- Ni2Fe2Co3 (Cm): PBEsol+DMFT coefficient of the T-linear term in the electronic heat capacity 92.47 mJ/(mol K²)
- Zr3TiC2Pb2 (P3m1, no. 156): PBEsol+DMFT coefficient of the T-linear term in the electronic heat capacity 9.840 mJ/(mol K²)
- Al4NiAg2Co (Pmmm, no. 47): PBEsol+DMFT coefficient of the T-linear term in the electronic heat capacity 9.416 mJ/(mol K²)
- TiWCo6Al4 (Pmmm): PBEsol+DMFT coefficient of the T-linear term in the electronic heat capacity 51.28 mJ/(mol K²)
- Rh8Co (I4/mmm), (110) surface, 11.3 Å film: PBEsol+DMFT (remark: not the ground state) coefficient of the T-linear term in the electronic heat capacity 48.519 mJ/(mol K²)
- Pd2CoMo (P4/mmm, no. 123): PBEsol+DMFT coefficient of the T-linear term in the electronic heat capacity 22.620 mJ/(mol K²)
- FeRh2Se6 (C2/m, no. 12): PBEsol+DMFT coefficient of the T-linear term in the electronic heat capacity 4.716 mJ/(mol K²)
- InPdHf2 (P4/mmm, no. 123): PBEsol+DMFT coefficient of the T-linear term in the electronic heat capacity 6.672 mJ/(mol K²)
- Al4CuPtRh2 (R-3m, no. 166): PBEsol+DMFT coefficient of the T-linear term in the electronic heat capacity 6.144 mJ/(mol K²)
- TaMoN (P4/nmm), at 6 GPa: PBEsol+DMFT coefficient of the T-linear term in the electronic heat capacity 1.758 mJ/(mol K²)
- Al5CoCu4 (P4/mmm, no. 123): PBEsol+DMFT coefficient of the T-linear term in the electronic heat capacity 10.92 mJ/(mol K²)
- Cu3AgCo (R3m, no. 160), (0001) plane strained biaxially by -3%: PBEsol+DMFT coefficient of the T-linear term in the electronic heat capacity 32.990 mJ/(mol K²)
- BiNiIn(110) (F-43m, no. 216), slab thickness = 6.7 Å: PBEsol+DMFT coefficient of the T-linear term in the electronic heat capacity 5.322 mJ/(mol K²)
- GaTi2HfB (P4/mmm, no. 123): PBEsol+DMFT coefficient of the T-linear term in the electronic heat capacity 8.730 mJ/(mol K²)
- CoIr3, (100)-oriented film, ~8 Å thick: PBEsol+DMFT coefficient of the T-linear term in the electronic heat capacity 32.172 mJ/(mol K²)
- SrRhHgGa2 (P4/mmm), on the lattice of SrCoHgGa2: PBEsol+DMFT coefficient of the T-linear term in the electronic heat capacity 5.590 mJ/(mol K²)
- HfTi4MoSi4 (P4/m): PBEsol+DMFT coefficient of the T-linear term in the electronic heat capacity 12.50 mJ/(mol K²)
- In2Ti3, (10-11)-oriented film, thickness ≈ 8 Å, indexed as {411} in the underlying cubic cell: PBEsol+DMFT coefficient of the T-linear term in the electronic heat capacity 21.280 mJ/(mol K²)
- VTeSe4 (C2/m, no. 12): PBEsol+DMFT coefficient of the T-linear term in the electronic heat capacity 42.276 mJ/(mol K²)
- Ni3Sb2 (Ibam, no. 72), lattice parameters set to Pd3Sb2 values: PBEsol+DMFT coefficient of the T-linear term in the electronic heat capacity 11.025 mJ/(mol K²)
- Cr6PdPtN2 (Fm-3m), +2.25% shear strain between [001] and [110]: PBEsol+DMFT coefficient of the T-linear term in the electronic heat capacity 74.19 mJ/(mol K²)
- Ni2La3S6 (I4/mmm, no. 139), (001) plane strained biaxially by -2.4%: PBEsol+DMFT coefficient of the T-linear term in the electronic heat capacity 24.28 mJ/(mol K²)
- Ni2LaSbC (Cmcm, no. 63): PBEsol+DMFT coefficient of the T-linear term in the electronic heat capacity 8.540 mJ/(mol K²)
- CrMn (P4/nmm, no. 129): PBEsol+DMFT coefficient of the T-linear term in the electronic heat capacity 9.136 mJ/(mol K²)